DFT results

SrCeAsP (R3m) by r2SCAN+rVV10 -> cell volume (hexagonal axes) 328.6 Å³, number of formula units Z 3
Sr3ScInSb4 (Pmn21) by r2SCAN meta-GGA -> cell volume 1269 Å³, number of atoms in the cell 36
NiZnGa2 (P-3m1) by AM05 -> cell volume 61.76 Å³, number of atoms in the cell 4
tetragonal As<sub>2</sub>Mo<sub>13</sub> (I4/mmm, #139) by r2SCAN meta-GGA -> cell volume (30 atoms) 472.2 Å³
orthorhombic LaRh<sub>5</sub>Si<sub>2</sub> (Immm, #71) by r2SCAN meta-GGA -> cell volume (Z = 2) 257.0 Å³, volume per atom 16.06 Å³
Ti4ZnC2P (P-6m2) by r2SCAN+SOC -> cell volume (Z = 1) 105.4 Å³
tetragonal LiO<sub>4</sub>ScZn<sub>2</sub> (P4/mmm, #123) by DFT (PBE) -> cell volume 89.93 Å³, number of formula units Z 1, volume per atom 11.24 Å³
orthorhombic AgCs<sub>2</sub>Se<sub>4</sub>Ta (Fddd, #70) by PET-MAD-S 1.6 (machine-learned potential) -> cell volume 2288 Å³, number of atoms in the cell 64